| Formula | Symmetry | Method | Result |
|---|---|---|---|
| YGaF6 | Fm-3m, #225 | revPBE0 | unit cell volume 545.6 Å³; number of atoms in the cell 32; volume per atom 17.05 Å³ |
| CrB-type NbB | Cmcm | DFT-r2SCAN | unit cell volume (8 atoms) 91.36 Å³; volume per atom 11.42 Å³ |
| In2ZnSiO4 | C2/m, #12 | DFT-r2SCAN | unit cell volume (Z = 2) 193.5 Å³ |
| cubic GaSb | - | DFT-PBE | unit cell volume (Z = 4) 240.4 Å³ |
| NaSrLaZn3O6 | P212121 | DFT-r2SCAN | unit cell volume 638.4 Å³; number of atoms in the cell 48 |
| ordered In0.75Ga0.25Se | P3m1, #156 | r²SCAN+D4 | unit cell volume (8 atoms) 227.7 Å³ |
| Y5S7 | C2/m, #12 | DFT-PBEsol | unit cell volume 529.7 Å³; number of atoms in the cell 24 |
| Ba2Ni3As2P2 | Ibam | DFT-PBE | unit cell volume (Z = 4) 725.0 Å³ |